| Crystal | Symmetry | System | Functional | E_vac − E_F [eV] |
|---|---|---|---|---|
| (001) Sc2Cr3Si4 surface | P4_12_12 | a half-occupied layer of Sc termination above Cr | r²SCAN | 3.32 |
| Zr3TiBi2 | Immm | (101) surface, ending in half a plane of Zr over Bi | r²SCAN | 3.62 |
| (101) Hf5CuZn4 surface | P4/mmm | 9.5-Å-thick slab | r²SCAN | 4.06 |
| Y2PdGa | P4/mmm | (110) surface, 9.9 Å film | HSE06 | 3.41 |
| (01-12) Ti8CN4 surface | R-3m | Ti4N2 termination above Ti4CN2 | r²SCAN | 3.62 |
| (001) ThCr2Si2-type LaCo2P2 surface | - | P termination above 2 Co | r²SCAN | 5.03 |
| (10-10) MgPdF6 surface | R-3 | 7.2-Å-thick slab | GGA-PBEsol | 8.61 |
| NiPtSi2 | P21/m | (011) surface, no spin | r²SCAN | 4.87 |
| (010) ScHf2NiIr2Al3 surface | Amm2 | a half-occupied layer of Al termination above Ir | r²SCAN | 4.34 |
| (11-21) LaRh3Si2 surface | P6/mmm | LaRh2Si2 termination above Rh | r²SCAN | 4.06 |
| (100) TbCr4Al8 surface | I4/mmm | TbAl4 termination above Al | r²SCAN | 4.27 |
| (0001) LaBr2 surface | P-3m1 | - | r2SCAN+D4 | 3.85 |
| (110) NiIrO4 surface | Cmmm | O termination above O and Ir | r²SCAN | 7.45 |
| KSr2Ir | R-3m | (0001) surface, another cut | r2SCAN+rVV10 | 2.24 |
| (110) ordered Ta0.5Nb0.5W surface | Fm-3m | 11.3-Å-thick slab | HISS | 5.01 |
| (10-10) Mg2Ni3P surface | P6_3/mmc | 12.7-Å-thick slab | BEEF-vdW | 4.20 |
| (10-10) TiPt2Ga surface | P6_3/mmc | 7.3-Å-thick slab | GGA-PBEsol | 4.43 |
| (10-10) C14 HfAl2 surface | P6_3/mmc | Hf2Al termination above 2 Al | r²SCAN | 3.93 |
| (100) SrNi2Si surface | Pmmn | 7.9-Å-thick slab | HSE06 | 3.27 |
| (11-1) Cu2HgSnSe3S surface | Cm | Hg termination above Se | r²SCAN | 5.49 |
| (211) Na2FeN2 surface | Ibam | - | GGA-PBEsol | 2.45 |
| (111) Rh2CuGa surface | Fm-3m | a half-occupied layer of Rh termination above Ga | r²SCAN | 4.62 |
| (110) BaPt2Sb2 surface | C2/m | 4.8-Å-thick slab | HSE03 | 3.23 |
| (112) BaSnS surface | P4/nmm | - | r2SCAN+rVV10 | 2.95 |
| ordered Hf0.75Ti0.25Bi | Pmmn | two-dimensional structure, 2-layer slab | rVV10 | 4.46 |
| (011) CuPt2F12 surface | P-1 | F termination above F and F | r2SCAN+rVV10 | 8.91 |
| Ba2Sc2Bi2S | I4/mmm | (103) surface, ending in half a plane of ScS over Bi | r2SCAN+rVV10 | 3.17 |
| Mo2B | I4/m | (103) surface | r²SCAN | 4.32 |
| (211) D03 TaW3 surface | - | - | r²SCAN | 4.18 |
| (100) YbAu surface | Pnma | Au termination above Yb | r²SCAN | 3.69 |
| MnSi2 | P4/mmm | (100) surface, ending in 2 Si over Mn | r²SCAN | 3.86 |
| (100) BaAu3Ge surface | I4mm | 4.7-Å-thick slab | GGA-PBEsol | 3.48 |